Computed values

As4Te5 (space group #11) by optPBE-vdW -> unit cell volume (18 atoms) 624.2 Å³
PdLi2H2 (space group #139) by r²SCAN -> conventional cell volume (10 atoms) 98.60 Å³
InN (indium(III) nitride) (space group #216) by AM05 -> conventional cell volume (Z = 4) 124.0 Å³, volume per atom 15.49 Å³
luzonite Al0.25Ga0.75As (space group #215) by PBE -> unit cell volume 189.6 Å³, number of atoms in the cell 8
MgCu2-type Al2Sc by PBEsol -> unit cell volume (Z = 8) 426.5 Å³
Rh2Ca2Sb (space group #15) by r²SCAN -> cell volume V 438.2 Å³, number of formula units Z 4
Be2Ge2P3Sb (space group C2) by r2SCANh -> cell volume V 305.7 Å³, number of formula units Z 2, volume per atom 19.11 Å³
CuNa2P (space group #63) by HSE06 -> unit cell volume (16 atoms) 316.0 Å³
BiAu5K4 (space group #12) by r²SCAN -> cell volume V (20 atoms) 571.4 Å³
OsCa3LiO6 (space group #167) by revPBE+D3 -> volume of the unit cell (hexagonal axes) 790.0 Å³, number of atoms in the cell 66, volume per atom 11.97 Å³
CuSr2O4 (space group #139) by r²SCAN -> volume of the unit cell (Z = 2) 181.4 Å³, volume per atom 12.96 Å³
alpha-SrSiO3 (space group C2/c) by AM05 -> volume of the unit cell (60 atoms) 897.6 Å³
Hf4Se2TeS5 (space group #8) by optB88-vdW -> volume of the unit cell 585.7 Å³, number of formula units Z 2, volume per atom 24.40 Å³
spinel-type zinc potassium cyanide by RPBE -> volume of the conventional unit cell (88 atoms) 2196 Å³, volume per atom 24.95 Å³
Al3Ga2ScN6 (space group #8) by PET-OMat-S (machine-learned potential) -> cell volume V 278.9 Å³, number of formula units Z 2
ScB12 (scandium dodecaboride) (space group #225) by r²SCAN -> unit cell volume 405.7 Å³, number of atoms in the cell 52
PtPd3Ti4 (space group #42) by SOGGA -> unit-cell volume 478.6 Å³, number of formula units Z 4
ordered Pt3Ga0.5Al0.5 (space group #123) by r²SCAN -> volume of the conventional unit cell (8 atoms) 118.8 Å³
CsPSO2 (space group #71) by HSE06 -> unit cell volume 538.2 Å³, number of atoms in the cell 20
BeO (beryllia) (space group #87) by PBEsol -> cell volume V (Z = 8) 128.3 Å³
PuIClF (space group #160) by r2SCAN+rVV10 -> conventional cell volume (hexagonal axes, 12 atoms) 314.4 Å³
ZrRa2Se4 (space group #139) by r2SCAN+rVV10 -> conventional cell volume 453.7 Å³, number of atoms in the cell 14, volume per atom 32.41 Å³
RuTaSi (space group #62) by optB86b-vdW -> unit cell volume 175.9 Å³, number of formula units Z 4, volume per atom 14.66 Å³
spinel mercury chromium selenide by PBE -> unit cell volume 1290 Å³, number of formula units Z 8
Mg2GeSiO6 (space group #146) by SevenNet-0 (machine-learned potential) -> conventional cell volume (hexagonal axes, 30 atoms) 287.6 Å³, volume per atom 9.587 Å³
Rh2AlCu3O6 (space group #12) by PET-OMAD-S (machine-learned potential) -> unit cell volume 263.6 Å³, number of formula units Z 2
trigonal dititanium carbide (space group #166) by PBEsol -> volume of the conventional unit cell (hexagonal axes, Z = 3) 115.5 Å³
Sr4AsPClBr (space group #10) by HSE06 -> conventional cell volume 254.8 Å³, number of atoms in the cell 8, volume per atom 31.84 Å³
W2N3 (ditungsten trinitride) (space group #194) by r²SCAN -> unit-cell volume (Z = 2) 115.3 Å³, volume per atom 11.53 Å³
ordered Sn0.5Si0.125Ge0.375 (space group #156) by PBEsol -> unit-cell volume (8 atoms) 224.4 Å³
PdLi2 (space group #166) by optB86b-vdW -> conventional cell volume (hexagonal axes) 137.9 Å³, number of atoms in the cell 9
Ga5ScN6 (space group #156) by TM -> unit cell volume (12 atoms) 144.0 Å³